Simulation summary

crystal  symmetry  method  remark  result
Gd2MgSi2  #127  PBE  -  volume of the conventional unit cell 223.0 Å³; number of formula units Z 2
CaBeSi  #194  PBE  -  volume of the conventional unit cell (Z = 2) 113.7 Å³
xenotime YPO4  #141  LDA  -  volume of the conventional unit cell 276.7 Å³; number of atoms in the cell 24; volume per atom 11.53 Å³
CdSnSe2  P4/mmm  WC  -  volume of the conventional unit cell 98.96 Å³; number of formula units Z 1
Cu2ZrSe2Te  #44  r²SCAN  -  volume of the conventional unit cell (Z = 2) 297.3 Å³; volume per atom 24.77 Å³
MnPd7  #225  MACE-MPA-0 (machine-learned potential)  not the ground state  volume of the conventional unit cell (Z = 4) 494.8 Å³
Ru2IrO7  Pnma  r2SCAN+rVV10  -  volume of the conventional unit cell (40 atoms) 420.8 Å³
SiGeO4  #113  rigid-ion Morse (force field)  -  volume of the conventional unit cell 106.6 Å³; number of formula units Z 2; volume per atom 8.881 Å³
NbV5Ir2  #115  HSE06  -  volume of the conventional unit cell 111.2 Å³; number of formula units Z 1
TiNbC2  #25  PBEsol  -  volume of the conventional unit cell (4 atoms) 43.92 Å³
Rb2RuI6  #225  PBEsol  -  volume of the conventional unit cell (Z = 4) 1335 Å³
RbLuCdTe3  #63  r2SCAN+rVV10  -  volume of the conventional unit cell (Z = 4) 823.7 Å³
CaRh3Ga2  #191  r²SCAN  -  volume of the conventional unit cell 102.4 Å³; number of formula units Z 1
BaVO2H  #123  r²SCAN  -  volume of the conventional unit cell 62.56 Å³; number of formula units Z 1
K2Te5  #12  r²SCAN  -  volume of the conventional unit cell (14 atoms) 533.8 Å³
ZrHfCN  #8  CHGNet 0.3.0 (machine-learned potential)  -  volume of the conventional unit cell 198.2 Å³; number of formula units Z 4